| Crystal | Space group | Case | Theory | Remark | Result |
|---|---|---|---|---|---|
| Hf2GaSi2 | Immm | - | r²SCAN | - | formation energy -0.60 eV per atom |
| CaCoSi2 | Cmcm | (110) facet, no spin | r²SCAN | - | work function 2.89 eV |
| α-quartz silicon(IV) oxide | - | Al_Si–Zr_Si | r²SCAN | - | binding energy (positive if they attract) (Al_Si(0) + Zr_Si(0) → Al_Si–Zr_Si(0)) -0.04 eV; binding energy (positive if they attract) (Al_Si(-1) + Zr_Si(0) → Al_Si–Zr_Si(-1)) -0.13 eV |
| LiBa3RhO6 | C2/c | - | r²SCAN | - | energy above hull 0.0 meV/atom; cohesive energy 4.96 eV/atom; density 6.05 g/cm³ |
| Cs2SnP2 | Ibam | - | HSE06 | - | calculated band gap 2.09 eV |
| La2PuN4 | Pbam | - | r²SCAN | - | mean Bader basin volume (La) 19.2 Å³; mean Bader basin volume (Pu) 15.3 Å³; mean Bader basin volume (N) 14.6 Å³ |
| Ca2MgSn8 | P4/mmm | - | r²SCAN | - | states at the Fermi level 0.41 per eV per atom |
| non-crystalline Sc–O (40 at.% Sc and 60 at.% O) | - | Cl_i, mean over sites | r²SCAN | the same calculation in HSE06 failed its lab check; a learned potential made the glass | transition level above valence band (+1/0) 1.20 eV; transition level above valence band (0/-1) 0.52 eV; transition level above valence band (+1/-1) 0.86 eV |